Simulation summary

| Compound | Symmetry | Case | Theory | Maximum first-shell bond length around aluminum [Å] | Average transverse strain [%] |
|---|---|---|---|---|---|
| Ru4NiPdAl4 | Amm2 | -1.5% uniaxial strain along [001] | PBEsol | 2.565 | 0.607 |